Calculated properties

Sc3 Sn7 (space group Cmmm)
functional: r²SCAN
ratio of the second-greatest to the greatest of the three principal plasma energies: 0.96
share of sunlight that a flat surface absorbs: 31 %
transmittance of daylight through a film 10 nm thick: 15 %
plasmonic quality −ε1/ε2 at 633 nm: 0.34
reflectance at 633 nm: 66 %
contrast of the reflectance between polarisations at 633 nm: 3 points

C3 Co1 S6 Ta6 (space group C2/m)
functional: r²SCAN
ratio of the second-greatest to the greatest of the three principal plasma energies: 0.98
share of sunlight that a flat surface absorbs: 52 %
transmittance of daylight through a film 200 nm thick: 0.00 %
plasmonic quality −ε1/ε2 at 555 nm: 0.00
reflectance at 555 nm: 34 %
contrast of the reflectance between polarisations at 555 nm: 19 points

B4 C3 Ni4 Y3 (space group I4/mmm)
functional: r²SCAN
ratio of the second-greatest to the greatest of the three principal plasma energies: 1
share of sunlight that a flat surface absorbs: 48 %
transmittance of daylight through a film 10 nm thick: 24 %
plasmonic quality −ε1/ε2 at 633 nm: 0.00
reflectance at 633 nm: 51 %
contrast of the reflectance between polarisations at 633 nm: 15 points

S3 Sc1 Th1 (space group Cmcm)
functional: r²SCAN
ratio of the second-greatest to the greatest of the three principal plasma energies: 0.50
share of sunlight that a flat surface absorbs: 70 %
plasmonic quality −ε1/ε2 at 1064 nm: 0.09
reflectance at 1064 nm: 44 %
contrast of the reflectance between polarisations at 1064 nm: 29 points

C40 NbSi2 (space group P6222)
functional: r²SCAN
ratio of the second-greatest to the greatest of the three principal plasma energies: 0.77
share of sunlight that a flat surface absorbs: 50 %
transmittance of daylight through a film 10 nm thick: 16.7 %
plasmonic quality −ε1/ε2 at 555 nm: 0.00
reflectance at 555 nm: 52 %
contrast of the reflectance between polarisations at 555 nm: 5 points